crystal & symmetry & method & result \\
\hline
Cs2GeBr4 & I4/mmm & GGA-PBEsol & unit cell volume (14 atoms) 530.9 Å³; volume per atom 37.92 Å³ \\
MgZn$_2$N$_2$ & P$\bar{3}$m1 & HSE06 & unit cell volume (Z = 1) 54.60 Å³; volume per atom 10.92 Å³ \\
CdCu$_6$In & P$\bar{6}$m2 & r²SCAN & unit cell volume 109.8 Å³; number of atoms in the cell 8 \\
Mg2CaZnO4 & Pmm2 & GGA-PBEsol & unit cell volume (8 atoms) 84.31 Å³ \\
CdSnZn$_2$Te$_4$ & I$\bar{4}$ & PET-MAD-S 1.6 (machine-learned potential) & unit cell volume 543.9 Å³; number of formula units Z 2; volume per atom 33.99 Å³ \\
ScNbC$_2$ & R$\bar{3}$m & r²SCAN & unit cell volume (hexagonal axes, 12 atoms) 141.3 Å³ \\
L10 FePt & - & GGA-PBEsol & unit cell volume (2 atoms) 26.81 Å³ \\
MnN & R3m & HSE06 & unit cell volume (hexagonal axes) 69.90 Å³; number of atoms in the cell 6; volume per atom 11.65 Å³ \\